Simulation summary

LiMo<sub>2</sub>NS<sub>3</sub> (Pm) / r²SCAN+rVV10 / unit cell volume: 104.0 Å³ / number of atoms in the cell: 7
CaTe (Pmmn) / PET-OMat-S (machine-learned potential) / unit-cell volume (Z = 6): 580.5 Å³
Zn<sub>7</sub>S<sub>3</sub>Se<sub>4</sub> (Imm2) / GGA-PBEsol / unit-cell volume (28 atoms): 588.0 Å³
alpha-Sn / r²SCAN / unit cell volume: 283.1 Å³ / number of atoms in the cell: 8 / volume per atom: 35.39 Å³
KNa<sub>5</sub>AlAs<sub>3</sub> (P-1) / r²SCAN / conventional cell volume: 498.4 Å³ / number of formula units Z: 2
Li<sub>2</sub>AgNbO<sub>4</sub> (Pmn2<sub>1</sub>) / r²SCAN / unit cell volume: 205.0 Å³ / number of formula units Z: 2
BeK<sub>2</sub>F<sub>4</sub> (I-42m) / PET-MAD-S 1.6 (machine-learned potential) / unit cell volume (14 atoms): 239.4 Å³
LiMg<sub>2</sub>Mn<sub>3</sub>O<sub>8</sub> (R3m) / MACE-MPA-0 (machine-learned potential) / volume of the unit cell (hexagonal axes, 42 atoms): 446.4 Å³ / volume per atom: 10.63 Å³
InGeS<sub>3</sub> (P-31m) / r²SCAN+D3(BJ)-ATM / volume of the conventional unit cell (10 atoms): 226.8 Å³
Na<sub>2</sub>LiI<sub>3</sub>Br<sub>6</sub> (C2/m) / BLYP / cell volume: 950.5 Å³ / number of formula units Z: 2
Rh<sub>2</sub>B (Pnnm) / r²SCAN / unit-cell volume (6 atoms): 71.56 Å³ / volume per atom: 11.93 Å³
NaReF6 (Fm-3m) / GGA-PBEsol / conventional cell volume (Z = 4): 587.1 Å³